Calculated properties

HSE06 predicts that the C_i defect in amorphous O0.6667Hf0.1667Si0.1667 (remark: this method failed its lab check; a learned potential made the glass) has a σ of ε(+2/0) − E_VBM over sites of 0.46 eV, a σ of ε(0/-2) − E_VBM over sites of 0.28 eV, a σ of ε(-1/-3) − E_VBM over sites of 0.32 eV, a σ of ε(+2/-1) − E_VBM over sites of 0.23 eV and a σ of ε(0/-3) − E_VBM over sites of 0.22 eV.
HSE06 predicts that the C_i defect in amorphous O0.6La0.2Al0.2 (remark: this method failed its lab check; a learned potential made the glass) has a σ of ε(-3/-4) − E_VBM over sites of 0.33 eV, a σ of ε(+4/+2) − E_VBM over sites of 0.34 eV, a σ of ε(+2/0) − E_VBM over sites of 0.26 eV, a σ of ε(+1/-1) − E_VBM over sites of 0.22 eV, a σ of ε(-1/-3) − E_VBM over sites of 0.21 eV and a σ of ε(-2/-4) − E_VBM over sites of 0.30 eV.
HSE06 predicts that the Os_Si defect in amorphous O0.4545Si0.3636N0.1818 (remark: this method failed its lab check in oxides; a learned potential made the glass; HSE06 spreads holes too much in silica; often metastable) has a σ of ε(+2/+1) − E_VBM over sites of 0.18 eV.
HSE06 predicts that the Li_i defect in amorphous Si0.4N0.4O0.2 (remark: this method failed its lab check in oxides; a learned potential made the glass; the carrier often lies away from the defect) has a σ of ε(+1/0) − E_VBM over sites of 0.35 eV.
HSE06 predicts that the B_Al defect in amorphous O0.6Al0.4 (remark: this method failed its lab check; a learned potential made the glass; the carrier often lies away from the defect) has a σ of ε(+1/0) − E_VBM over sites of 0.34 eV.
HSE06 gives the Se_In defect in amorphous O0.6In0.4 (remark: this method failed its lab check; a learned potential made the glass) a σ of ε(+3/+2) − E_VBM over sites of 0.32 eV, a σ of ε(+2/+1) − E_VBM over sites of 0.24 eV and a σ of ε(+3/+1) − E_VBM over sites of 0.22 eV.
HSE06 predicts that the Au_i defect in amorphous O0.6667Ti0.3333 (remark: this method failed its lab check; a learned potential made the glass; the carrier often lies away from the defect) has a σ of ε(+1/0) − E_VBM over sites of 0.09 eV, a σ of ε(0/-1) − E_VBM over sites of 0.22 eV and a σ of ε(+1/-1) − E_VBM over sites of 0.08 eV.
HSE06 gives the Fe_Si defect in amorphous N-Si (42.9 at.% Si, balance N) (remark: this method failed its lab check in oxides; a learned potential made the glass) a σ of ε(-1/-2) − E_VBM over sites of 0.36 eV.
HSE06 gives interstitial C in amorphous ZrO2 (remark: this method failed its lab check; a learned potential made the glass) a σ of ε(+4/+3) − E_VBM over sites of 0.54 eV, a σ of ε(+3/+2) − E_VBM over sites of 0.46 eV, a σ of ε(+2/+1) − E_VBM over sites of 0.22 eV, a σ of ε(-1/-2) − E_VBM over sites of 0.25 eV, a σ of ε(-2/-3) − E_VBM over sites of 0.32 eV and a σ of ε(-3/-4) − E_VBM over sites of 0.30 eV.
HSE06 predicts that the F_O defect in amorphous O0.6La0.4 (remark: this method failed its lab check; a learned potential made the glass; the carrier often lies away from the defect) has a σ of ε(+1/0) − E_VBM over sites of 0.17 eV, a σ of ε(0/-1) − E_VBM over sites of 0.19 eV and a σ of ε(+1/-1) − E_VBM over sites of 0.15 eV.